First-principles data

| crystal | symmetry | method | remark | total magnetic moment [μB/formula unit] |
|---|---|---|---|---|
| MnI2O7 | Cmcm | PBE+U | another spin order may be lower | 3.0 |
| CrPtS₄ | P2/m | DFT (r2SCAN) | another spin order may be lower | 2.58 |
| Pb4MnSe2Te3 | I4mm | DFT (r2SCAN) | not the ground state | 5.0 |
| Cr₂CCl₂ | P6₃/mmc | r2SCAN+rVV10 | the magnetic order is undecided | 0.00 |
| MgCr2Se4 | Fd-3m | DFT (r2SCAN) | - | 6.00 |
| FeZn₂ | Cmcm | DFT (PBEsol) | - | 2.21 |
| PaAs₂ | P4/nmm | DFT (r2SCAN) | - | 0.00 |
| TaS5 | Cmcm | rev-vdW-DF2 | - | 0.00 |
| RhGa3P2 | Cmc21 | r2SCAN+rVV10 | - | 0.00 |
| CsOH | Pnma | r2SCAN+rVV10 | - | 0.00 |
| NaY(PO₄)F | C2/m | DFT (r2SCAN) | - | 0.00 |
| Tl₈Ti₈W₇O₃₄(SO₆)F₈ | C2 | r2SCANh | - | 0.00 |
| Ba₂AlWO₆ | Fm3̄m | DFT (r2SCAN) | - | 1.0 |
| Ba₃ZnO₄ | Pnma | DFT (r2SCAN) | - | 0.00 |
| Cu₂SnBr₂Cl₄ | P1 | hybrid DFT (HSE06) | - | 0.00 |
| Cs2TlGaF6 | Fm-3m | hybrid DFT (HSE06) | - | 0.00 |
| BiAu₂Br₅ | I4/m | r2SCAN+D4 | - | 0.00 |
| CaBe₂As₂ | P3̄m1 | DFT (r2SCAN) | - | 0.00 |
| Mo₃Mn₃Ir₃Si₂Ge | Imm2 | AM05 | doubtful; another spin order may be lower | 6.47 |
| CsAgH2 | Immm | DFT (r2SCAN) | - | 0.00 |
| orthorhombic CdTiO₃ | Pnma | DFT (r2SCAN) | - | 0.00 |
| HfGe3 | Cmcm | DFT-LDA | - | 0.00 |
| hexagonal Laves phase VBe₂ | - | DFT (r2SCAN) | the magnetic order is undecided | 0.00 |
| LaRh₃CdS₂ | R3̄m | DFT (PBE) | - | 0.00 |
| Rb4O(CN2) | C2/m | r2SCAN+rVV10 | - | 0.00 |
| La₄CoIn | F4̄3m | DFT-LDA | - | 0.00 |
| Cr₂TaNbC₄ | R3̄m | HISS | another spin order may be lower | 5.40 |
| Zn(NH₂)₂ | I4̄2d | DFT (r2SCAN) | - | 0.00 |
| Fe6Si2H | Fm-3m | DFT (r2SCAN) | - | 15.20 |
| MgZn15Be16Se32 | I-4 | B3LYP | - | 0.00 |
| Zr₂OsPtSb₂ | P4̄m2 | DFT (PBEsol) | - | 0.00 |
| Y₃CoCu₂ | Pnma | DFT (r2SCAN) | - | 0.00 |